Simulation summary

* NbRhP in Pnma: r2SCAN formation energy per atom -0.97 eV atom⁻¹
* Fe2Pt3Pd3 in P4mm: PBE (remark: doubtful: it includes the strain energy of another functional's geometry) formation energy per atom -0.14 eV atom⁻¹
* O3-NaScO₂ in R3̄m: rev-vdW-DF2 formation energy per atom -3.03 eV atom⁻¹
* K₂RuF₆ in P3̄m1: r2SCAN+rVV10 formation energy per atom -2.63 eV atom⁻¹
* ReP2O7 in P21: r2SCAN formation energy per atom -2.08 eV atom⁻¹
* CoPd₂Pt₂ in I4/mmm: r2SCAN formation energy per atom -0.11 eV atom⁻¹
* HgIBr in P2₁: r2SCAN+rVV10 formation energy per atom -0.38 eV atom⁻¹
* ScFeGa₅ in P4/mmm: r2SCAN formation energy per atom -0.36 eV atom⁻¹